1. FeGd2SbO7 (Imma, no. 74): HSE sizes of the largest moments within atomic spheres (Gd) 6.86 μB, sizes of the largest moments within atomic spheres (Fe) 4.07 μB
2. Mn5FeGe3 (P63/mcm): GGA-PBEsol density of states within about 0.4 eV of the Fermi level 0.822 states/eV per atom, spin polarisation near the Fermi level 2.05 %, largest spin moment on one atom 2.288 μB
3. W3MoSe2S6 (P-6m2): r2SCAN and r2SCAN+rVV10 electronic permittivity 11.3, ionic permittivity 0.07, refractive index 3.36, birefringence 1.346, reflectance below the gap 0.293, electronic polarisability 41.5 Å³ per formula unit
4. Rb2In3 (I4/mmm), (110) surface, ending in Rb over In, from the bulk band edges: HSE surface electron affinity 1.8 eV
5. Zn2Cd2MgTe5 (Imm2, no. 44): GGA-PBEsol (remark: without LO-TO splitting) top optical phonon 282 cm⁻¹
6. α-silicon nitride, shear strain of +6.75% between the [0001] and [11-20] directions: r²SCAN energy relative to the unstrained cell 20.40 meV/atom, shear stress 9.303 GPa
7. palladium disulfide (PdS2) (C2/m, no. 12), for T = 600 K: r2SCAN+rVV10 median free path (heat carriers) 18 nm, median speed (heat carriers) 2.6 km/s, median lifetime (heat carriers) 5.6 ps
8. Bi4I (C2/m): r2SCAN+rVV10 calculated band gap with spin-orbit coupling 0.00 eV